{"formula": "InAs (110) (F-43m)/Au2O3 (010) (Fdd2) interface", "xc": "r²SCAN+rVV10", "work of separation [J/m²]": 2.12, "shortest distance across [Å]": 1.84, "interface dipole [eV]": -1.71}
{"formula": "Ag2 O8 Pd1 S2", "sg": "P-1", "xc": "DFT-r2SCAN", "shear modulus [GPa]": 8.0, "Young's modulus [GPa]": 22.5, "Poisson ratio": 0.41, "density [g/cm³]": 4.62, "hydrostatic bulk modulus [GPa]": 29.5, "universal anisotropy index": 7.3}
{"formula": "Co4 Fe7 Ga1", "sg": "P-1", "xc": "DFT-r2SCAN", "elastic constant (C24) [GPa]": -0.1, "elastic constant (C25) [GPa]": 1.2, "elastic constant (C26) [GPa]": 15.4, "elastic constant (C34) [GPa]": -3.6, "elastic constant (C35) [GPa]": -5.3, "elastic constant (C36) [GPa]": 28.9}
{"formula": "Hf4Pt4InSb3", "sg": "P-43m", "case": "(100) surface", "xc": "DFT-r2SCAN", "surface energy [J/m²]": 1.4}
{"formula": "barium molybdate", "sg": "P2_1/m", "case": "p-type conduction", "xc": "r²SCAN with spin–orbit coupling", "Seebeck coefficient at 900 K (doping 1e+18 per cm³) [μV/K]": 838, "Seebeck coefficient at 900 K (doping 1e+19 per cm³) [μV/K]": 640, "Seebeck coefficient at 900 K (doping 1e+20 per cm³) [μV/K]": 441, "Seebeck coefficient at 900 K (doping 1e+21 per cm³) [μV/K]": 242}
{"formula": "ZrSi2C3", "sg": "Imm2", "xc": "mBEEF", "volume [Å³ per atom]": 12}
{"formula": "Ba1 F7 Ta1", "sg": "P2_1/m", "case": "at 300 K", "xc": "DFT-r2SCAN", "lattice thermal conductivity [W/(m K)]": 0.78, "isotopically pure lattice thermal conductivity [W/(m K)]": 0.78, "lattice thermal conductivity in 100 nm grains [W/(m K)]": 0.75, "lattice thermal diffusivity [mm²/s]": 0.33, "isochoric heat capacity [MJ/(m³ K)]": 2.38, "heat capacity weighted anharmonic linewidth percent of frequency": 7.9}
{"formula": "C6 Si5 W1", "sg": "C222", "xc": "DFT-r2SCAN", "lowest optical phonon at the zone centre (negative if imaginary) [cm⁻¹]": 156.9}
{"formula": "Er1 S3 Sc1", "sg": "Pnma", "xc": "DFT-r2SCAN", "hole mass (along b) [m_e]": 0.29, "hole mass (along c) [m_e]": 1.4, "hole mass (along a) [m_e]": 2.2}
{"formula": "Nb2 S1", "sg": "P4/nmm", "case": "+2% uniaxial strain along [110]", "xc": "rVV10", "density of states within about 0.2 eV of the Fermi level [states/eV per atom]": 0.680, "energy relative to the unstrained cell [meV/atom]": 4.833, "uniaxial stress, positive in tension [GPa]": 4.423}
{"formula": "ordered CuAlTe0.5S1.5", "sg": "C2", "xc": "DFT-r2SCAN", "band centre from the valence band top (filled shells, Te 5p) [eV]": -2.90, "electrons per atom (filled shells, S 3p)": 4.8, "band centre from the valence band top (filled shells, S 3p) [eV]": -4.34}
{"formula": "Sc3SbN2", "sg": "P63/mmc", "xc": "DFT-r2SCAN", "quadrupole coupling size (N) [MHz]": 0.133, "highest NQR line (N) [MHz]": 0.100}
{"formula": "Mg2Pt3Au3", "sg": "Pmmm", "xc": "DFT-r2SCAN", "absorption of a small sphere in water (400 to 700 nm) [μm²/μm³]": 15, "absorption of a small sphere in water (700 to 1350 nm) [μm²/μm³]": 4.4}
{"formula": "Co1 Mn3 Na3 S8", "sg": "R-3m", "xc": "DFT-r2SCAN", "plasma frequency [eV]": 1.90, "rms Fermi velocity [×10⁵ m/s]": 2.78, "resistivity times mean free path [×10⁻¹⁶ Ω m²]": 41.3, "lowest plasma frequency [eV]": 0.91, "highest plasma frequency [eV]": 2.24, "resistivity times mean free path along best axis [×10⁻¹⁶ Ω m²]": 30.5}
{"formula": "BaRh2Ga", "sg": "R-3m", "xc": "DFT-r2SCAN", "remark": "doubtful", "Drude plasma energy (along c) [eV]": 1.703}
{"formula": "ordered In0.2Al0.8As0.2Sb0.8", "sg": "R3m", "case": "neutral Al-on-As antisite, 70-atom cell", "xc": "DFT-r2SCAN", "mean outward shift of the defect site's first shell of neighbours [Å]": 0.043, "largest shift of a host atom [Å]": 0.129}
{"formula": "double perovskite Pr2CoTiO6", "xc": "r²SCAN+U shifted to the HSE06 gap", "remark": "4f levels left out", "onset of direct absorption at 1 per μm [eV]": 3.96, "computed onset above band gap [eV]": 0.19, "onset of direct absorption at 10 per μm [eV]": 4.27, "direct absorption at 589 nm [per μm]": 0.00, "efficiency of an ideal solar cell 0.5 μm thick by direct absorption [%]": 0.0}
{"formula": "Cu4 Sn1", "sg": "I4/m", "xc": "DFT-PBEsol", "density of states within about 0.2 eV of the Fermi level [states/eV per atom]": 0.258}
{"formula": "MnNi9Ga2", "sg": "P4/mmm", "xc": "DFT-r2SCAN", "interband ε2 (3 eV)": 12, "interband ε2 (5 eV)": 7.4}
{"formula": "C8H9NO2", "sg": "P2_1/c", "xc": "r²SCAN+rVV10", "hole mass (along b) [m_e]": 1.5, "hole mass (at 21° from [10−1]) [m_e]": 16}
{"formula": "Ge2 Ir4 La1", "sg": "P4_2/mnm", "xc": "DFT-r2SCAN", "mean Bader charge (La) [e]": 1.61, "mean Bader charge (Ir) [e]": -0.54, "mean Bader charge (Ge) [e]": 0.26}
{"formula": "Co6 La12 Zn1", "sg": "Im-3", "xc": "DFT-r2SCAN", "states at the Fermi level [per eV per atom]": 0.85}
{"formula": "Ca1 Ni1 P2 Pd1", "sg": "I-4m2", "case": "+3.6% uniaxial strain along [001]", "xc": "DFT-PBEsol", "lowest optical phonon at the zone centre (negative if imaginary) [cm⁻¹]": 88.51}
{"formula": "Rb1 S4 Th1 Ti1", "sg": "P4/nmm", "xc": "DFT-HSE06", "computed band gap [eV]": 1.3}
{"formula": "Na5Fe3F14", "sg": "P21/c", "xc": "DFT-HSE06", "computed least direct gap [eV]": 4.67}
{"formula": "Cu(001) on PbF2(110) (fluorite structure)", "xc": "r²SCAN+rVV10 with HSE06 band edges", "electron barrier [eV]": 2.38}
{"formula": "bixbyite indium oxide", "sg": "Ia-3", "case": "Cl hopping between interstitial positions, 1- charge state", "xc": "DFT-HSE06", "migration barrier (in all three dimensions) [eV]": 2.02}
{"formula": "trirutile cobalt antimonate", "xc": "r²SCAN+U", "highest phonon frequency [cm-1]": 793, "mean phonon frequency [cm-1]": 396, "Debye temperature of the mean phonon frequency [K]": 760, "widest phonon gap [cm-1]": 40, "zero point energy [meV/atom]": 73.6, "isochoric specific heat at 298 K [J/(g K)]": 0.411}
{"formula": "Y4AsS3", "sg": "Pm-3m", "xc": "DFT-r2SCAN", "mean interband ε2 from 800 to 2500 nm": 4.3}
{"formula": "C30H16CuN6O2", "sg": "P-1", "xc": "r²SCAN+rVV10 shifted to the HSE06 gap", "computed onset above band gap [eV]": 0.03, "direct absorption at 589 nm [per μm]": 8.1, "efficiency of an ideal solar cell 0.5 μm thick by direct absorption [%]": 15.2}
{"formula": "TaMnFeIr", "sg": "F-43m", "case": "193Ir Mössbauer spectrum", "xc": "DFT-r2SCAN", "isomer shift against Ir metal (Ir) [mm/s]": 1.53, "quadrupole splitting (Ir) [mm/s]": 0.00}
{"formula": "NaSnP", "sg": "R3m", "case": "(11-20) surface", "xc": "r²SCAN+rVV10", "surface ionization energy [eV]": 4.0}